| Formula | Symmetry | Functional | Remark | Result |
|---|---|---|---|---|
| Ru2CoAl3 | P4/nmm | SevenNet-0 (machine-learned potential) | - | unit cell volume 156.0 Å³; number of atoms in the cell 12 |
| BaIr$_{2}$O$_{6}$ | R3, rhombohedral | r2SCAN meta-GGA | - | unit cell volume (hexagonal axes, 81 atoms) 1253 Å³ |
| Se$_{2}$Si | P4$_{2}$/mnm, tetragonal | DFT-LDA | - | conventional cell volume 122.7 Å³; number of atoms in the cell 6; volume per atom 20.44 Å³ |
| Ba12Ga7O | R-3 | r2SCAN meta-GGA | - | volume of the unit cell (hexagonal axes) 2344 Å³; number of atoms in the cell 60 |
| Ba$_{2}$F$_{2}$Fe$_{2}$OS$_{2}$ | I4/mmm, tetragonal | DFT (PBEsol) | - | volume of the unit cell (Z = 2) 311.7 Å³; volume per atom 17.32 Å³ |
| LaLuIr4B4N2 | Cmmm | r2SCAN-L | - | unit-cell volume (Z = 2) 302.5 Å³ |
| GaTa$_{2}$ | P6$_{3}$/mmc, hexagonal | DFT-LDA | - | conventional cell volume (Z = 2) 96.78 Å³ |
| BaIrGeO6 | P312 | MACE-MPA-0 (machine-learned potential) | not the ground state | cell volume V (Z = 1) 137.4 Å³ |
| Rb2ZnBeFeTe4 | I222 | r2SCAN+rVV10 | - | unit-cell volume (Z = 4) 1107 Å³ |
| YFe4P12 | Im-3 | r2SCAN meta-GGA | - | cell volume 466.8 Å³; number of atoms in the cell 34; volume per atom 13.73 Å³ |
| F$_{6}$GaNa$_{3}$ | Ia$\bar{3}$, cubic | HSE06 hybrid DFT | - | volume of the conventional unit cell (Z = 8) 1062 Å³ |
| AgTiZr | P4/mmm, tetragonal | EAM (force field) | - | volume of the unit cell (Z = 2) 117.4 Å³ |
| MgO$_{2}$Zn | Pmc2$_{1}$, orthorhombic | MACE-MPA-0 (machine-learned potential) | - | volume of the conventional unit cell 97.92 Å³; number of formula units Z 2 |
| Cu2InAlO4 | C2/m | DFT (PBEsol) | - | conventional cell volume 188.8 Å³; number of atoms in the cell 16; volume per atom 11.80 Å³ |
| ordered TaSi$_{1.5}$Ge$_{0.5}$ | Amm2, orthorhombic | AM05 | - | unit cell volume 176.3 Å³; number of atoms in the cell 12 |
| Ga$_{4}$Sb$_{2}$SnTe | Cm, monoclinic | r2SCAN meta-GGA | - | unit cell volume 1419 Å³; number of formula units Z 6 |
| Co$_{2}$Ga$_{2}$O$_{5}$ | C2/m, monoclinic | r2SCAN+U | - | volume of the unit cell (Z = 4) 371.2 Å³; volume per atom 10.31 Å³ |
| Cu$_{5}$Pt | P2/m, monoclinic | HSE06 hybrid DFT | - | unit cell volume (6 atoms) 75.23 Å³; volume per atom 12.54 Å³ |
| CdPbF6 | R-3 | PET-MAD-S 1.6+D3(BJ) (machine-learned potential) | - | unit cell volume (hexagonal axes) 286.8 Å³; number of atoms in the cell 24 |
| LaNiSn$_{3}$ | I4mm, tetragonal | r2SCAN meta-GGA | - | unit cell volume 240.6 Å³; number of atoms in the cell 10 |
| CsCl-type CuPd | - | r2SCAN+SOC | - | cell volume (Z = 1) 26.46 Å³; volume per atom 13.23 Å³ |
| AsCdCs | P2$_{1}$3, cubic | DFT (PBE) | - | volume of the unit cell 425.0 Å³; number of atoms in the cell 12; volume per atom 35.42 Å³ |
| AgGaMgS$_{4}$Zn | I$\bar{4}$, tetragonal | DFT-LDA | - | volume of the conventional unit cell (Z = 2) 324.7 Å³; volume per atom 20.29 Å³ |
| In5AlP4Sb2 | P3m1 | DFT (PBEsol) | - | unit cell volume 328.0 Å³; number of atoms in the cell 12 |